Computed values

[LDA] Ga₄In₃P₄As₃ (R3m, #160): E_f = -0.2 eV/atom